Calculated properties

- trigonal CaAgAu<sub>2</sub>Ga<sub>2</sub> [P-3m1], (0001) surface, terminated by a half layer of Ag over AuGa: r²SCAN specific surface energy 0.9 J m-2
- orthorhombic MgCd<sub>2</sub>TeSe<sub>2</sub> [Cmc2<sub>1</sub>], (310) surface: r2SCAN+rVV10 specific surface energy 0.4 J m-2